DFT results

r2SCAN+rVV10 gives the tetragonal BaNb₇O₉(001)/orthorhombic P₂O₅(100) interface a shortest interfacial contact distance of 2.65 Å and an interface dipole (ID) of -4.12 eV.

r2SCAN+rVV10 gives the tetragonal CrO₂(100)/cubic CaS(100) interface a shortest interfacial contact distance of 2.32 Å and an interface dipole (ID) of 1.49 eV.

r2SCAN+rVV10 gives the body-centered tetragonal In(110)/tetragonal SnO₂(100) interface, fit 3 a shortest interfacial contact distance of 2.16 Å and an interface dipole (ID) of -1.82 eV.

r2SCAN+rVV10 gives the orthorhombic Cu₂SnTe₃(121)/monoclinic Ta₂O₅(100) interface a shortest interfacial contact distance of 2.19 Å and an interface dipole (ID) of 0.26 eV.